Simulation summary

Formula	Symmetry	Theory	ΔEf [eV/atom]
LaAu2Sn2	P21/m	PET-OMat-S (machine-learned potential)	-0.65